First-principles data

Within r²SCAN, Hf<sub>4</sub>WC<sub>5</sub> [#194] is found to have a magnetic moment of 0.00 μB per formula unit.
Fe<sub>5</sub>Co<sub>3</sub> [#139] was studied in PBEsol+SOC, where its magnetic moment equals 18.32 μB/formula unit.
Ba3(BO3)2 [R-3c] was studied in r2SCAN+rVV10, where its total spin moment per formula unit equals 0.00 μB.
Within GGA-PBE, hexagonal PtSn is found to have a net magnetic moment of 0.00 μB/formula unit.
Within r²SCAN, Ba<sub>5</sub>Mg<sub>30</sub>P<sub>7</sub> [#123] is found to have a magnetic moment per formula unit of 0.00 μB.
Y<sub>2</sub>Fe<sub>8</sub>SiGe [#71] was studied in r²SCAN (remark: another spin order may be lower), where its magnetic moment equals 17.46 μB per formula unit.
Within r²SCAN, Mn2CoSb [F-43m] (remark: doubtful: the run may have ended in a false, metastable or unconverged electronic or spin state; other calculations of this phase find no net moment) is found to have a net moment per formula unit of 6.58 μB.
Ta<sub>2</sub>Mo<sub>2</sub>Se<sub>5</sub>Te<sub>3</sub> [#156] was studied in rVV10 (remark: another spin order may be lower), where its magnetic moment per formula unit equals 0.60 μB.
MnCO3 [R3] was studied in HSE, where its magnetic moment per formula unit equals 0.00 μB.
Within r²SCAN, TiO<sub>2</sub> [#227] is found to have a total magnetization of 0.00 μB per formula unit.
MnAl<sub>3</sub>O<sub>6</sub> [#146] was studied in GGA-PBEsol (remark: another spin order may be lower), where its magnetic moment per formula unit equals 4.0 μB.
Ba<sub>2</sub>InAs<sub>2</sub>F [#132] was studied in r2SCAN+rVV10, where its magnetic moment equals 0.00 μB per formula unit.